{"formula": "Ni2Ga2Ge (01-11)", "sg": "P-3m1", "xc": "RPBE", "remark": "on (01−11), C next to Ni, H to Ga and Ni", "RPBE energy of CH4 fragments coadsorbed on neighboring sites [eV]": 1.63}